formula	space group	method	result
ZnIn2F4	I4/mmm	r2SCAN	conventional cell volume (14 atoms) 234.8 Å³
Ti2TaCo3	Imma	PET-OMat-S (machine-learned potential)	conventional cell volume (Z = 4) 321.3 Å³
TlPr7V4O16(AsO4)4	I-42m	r2SCAN	conventional cell volume 1394 Å³; number of formula units Z 2
BaNiPb$_2$	Cmcm	HSE06	conventional cell volume 450.2 Å³; number of atoms in the cell 16